First-principles data

According to r²SCAN+U, Li2GaMoF8 (lithium gallium molybdenum fluoride) [Cmmm] has a unit cell volume of 268.3 Å³ and a number of atoms in the cell of 24.
At the r²SCAN+rVV10 level, Na2MgBr2Cl2 [Cmmm] shows a unit cell volume (14 atoms) of 346.1 Å³ and a volume per atom of 24.72 Å³.
According to r²SCAN+rVV10, CsHfOF3 [Pmmm] has a unit cell volume of 110.6 Å³, a number of formula units Z of 1 and a volume per atom of 18.44 Å³.
At the PET-MAD-S 1.6 (machine-learned potential) level, Sn3Si4 (tin silicide) [R-3m] shows a unit cell volume (hexagonal axes) of 1101 Å³ and a number of formula units Z of 6.